Simulation summary

[PET-MAD-S 1.6 (machine-learned potential)] monoclinic Ti2WMoC4 (space group C2/m): cell volume V = 163.4 Å³, number of formula units Z = 2
[PET-MAD-S 1.6 (machine-learned potential)] monoclinic Sn2GeSiO8 (space group P2/m): cell volume V = 123.3 Å³, number of formula units Z = 1, volume per atom = 10.28 Å³
[DFT (PBEsol)] rhombohedral Na5Al2 (space group R-3m): cell volume V (hexagonal axes, Z = 3) = 554.3 Å³
[revTPSS] Na3AlF6 (space group P21/c): cell volume V = 241.0 Å³, number of formula units Z = 2, volume per atom = 12.05 Å³
[r2SCAN meta-GGA] rhombohedral PdHgIn4 (space group R-3m): cell volume V (hexagonal axes) = 438.1 Å³, number of atoms in the cell = 18, volume per atom = 24.34 Å³
[DFT (PBE)] Ta3Co2Si3 (space group Cmcm): cell volume V (32 atoms) = 443.5 Å³, volume per atom = 13.86 Å³
[DFT (PBE)] monoclinic SiGe5P8 (space group Pm): cell volume V = 325.8 Å³, number of formula units Z = 1
[rev-vdW-DF2] hexagonal SiP (space group P63mc): cell volume V = 72.88 Å³, number of formula units Z = 2